OFR2 gives AuIn2SnBi in P3m1 a conventional cell volume of 133.3 Å³ and a number of formula units Z of 1.
r²SCAN predicts that Rh2Au in P-3m1 has a conventional cell volume of 45.15 Å³, a number of atoms in the cell of 3 and a volume per atom of 15.05 Å³.
DFT-LDA predicts that stannite-type Cu2HgSiTe4 has a conventional cell volume (Z = 2) of 432.5 Å³.
r²SCAN gives Mg5Al6O14 in C2/m a conventional cell volume of 470.0 Å³ and a number of formula units Z of 2.
r²SCAN gives AlB2-type HfB2 in P6/mmm a conventional cell volume of 29.67 Å³, a number of formula units Z of 1 and a volume per atom of 9.890 Å³.
GGA-PBEsol predicts that MgZrIrAl in F-43m has a conventional cell volume of 261.1 Å³ and a number of formula units Z of 4.
r²SCAN gives MnPo in P63/mmc a conventional cell volume of 107.6 Å³, a number of formula units Z of 2 and a volume per atom of 26.91 Å³.
r²SCAN predicts that Sc2WC2N in P63/mmc has a conventional cell volume (Z = 2) of 133.7 Å³.
r²SCAN gives MgTiMoSe4 in Cm a conventional cell volume (Z = 2) of 281.7 Å³.
r²SCAN predicts that In2PAs in Pm has a conventional cell volume of 325.1 Å³, a number of formula units Z of 3 and a volume per atom of 27.09 Å³.
GGA-PBEsol gives La6MnZnN2 in I4/mmm a conventional cell volume of 463.6 Å³, a number of atoms in the cell of 20 and a volume per atom of 23.18 Å³.
DFT-LDA predicts that TiNBr (titanium nitride bromide) in R-3m has a conventional cell volume (hexagonal axes) of 277.0 Å³, a number of formula units Z of 6 and a volume per atom of 15.39 Å³.